First-principles data

| Crystal | Symmetry | Functional | Result |
|---|---|---|---|
| cubic perovskite SrNbO3 | Pm-3m | r²SCAN | energy above hull 4 meV/atom; cohesive energy 6.44 eV/atom; states at Fermi level 0.24 per eV per atom; unenhanced Sommerfeld coefficient 2.80 mJ/(mol K²); density 5.76 g/cm³ |
| Pd₄YZn₃ | R-3m, No. 166 | r²SCAN | energy above hull 62 meV/atom; cohesive energy 3.76 eV/atom; states at Fermi level 0.41 per eV per atom; unenhanced Sommerfeld coefficient 7.76 mJ/(mol K²); density 9.22 g/cm³ |
| GaRhTa | P6₃/mmc, No. 194 | r²SCAN | energy above hull 45 meV/atom; cohesive energy 5.97 eV/atom; states at Fermi level 0.56 per eV per atom; unenhanced Sommerfeld coefficient 3.99 mJ/(mol K²); density 12.99 g/cm³; formation energy with spin-orbit coupling -0.553 eV/atom |
| MgOSc₃ | Pm-3m, No. 221 | r²SCAN | energy above hull 0.0 meV/atom; cohesive energy 4.65 eV/atom; states at Fermi level 0.52 per eV per atom; unenhanced Sommerfeld coefficient 6.10 mJ/(mol K²); density 3.24 g/cm³ |